Crystal  Theory  Remark  Calculated gap without tail states [eV]
amorphous Si₀.₀₉As₀.₁₃Te₀.₂₂₆S₀.₅₅₄  HSE06  a learned potential made the glass  2.117
amorphous Si₀.₁₇Se₀.₈₃  HSE06  a learned potential made the glass  2.531
amorphous Ge₀.₂₅Si₀.₁₃As₀.₁₆Se₀.₄₆  HSE06  a learned potential made the glass  1.966